DFT results

[r2SCAN + SOC] CuCrV₄O₁₂ [C2, monoclinic]: spin magnetisation = 0.15 T
[r2SCAN + SOC] V₂Rh₃Si [Cmmm, orthorhombic]: spin magnetisation = 0.08 T
[r2SCAN + SOC] FeNi₆Sb [P-6m2, hexagonal]: spin magnetisation = 0.74 T
[r2SCAN + SOC] InV₄Se₈ [F-43m, cubic]: spin magnetisation = 0.28 T
[r2SCAN + SOC] MnGaMoO₆ [P4₂nm, tetragonal]: spin magnetisation = 0.51 T
[r2SCAN + SOC] Co2Pd [Pnma]: spin magnetisation = 1.30 T
[r2SCAN + SOC] Ni₂RhZn [I4/mmm, tetragonal]: spin magnetisation = 0.36 T
[r2SCAN + SOC] Co2Ni [Immm]: spin magnetisation = 1.59 T
[r2SCAN + SOC] CrMnPtGa [F-43m, cubic]: spin magnetisation = 0.20 T
[r2SCAN + SOC] Fe2Rh5Al [Pbam]: spin magnetisation = 1.04 T
[r2SCAN + SOC] Cr₂MnCo [Pmmm, orthorhombic]: spin magnetisation = 0.96 T
[r2SCAN + SOC] Ni2CuAu [I-4m2]: spin magnetisation = 0.30 T
[r2SCAN + SOC] LaYFe₁₀ [Pmmm, orthorhombic]: spin magnetisation = 1.55 T
[r2SCAN + SOC] MnNiPtAl [I-4m2, tetragonal]: spin magnetisation = 1.00 T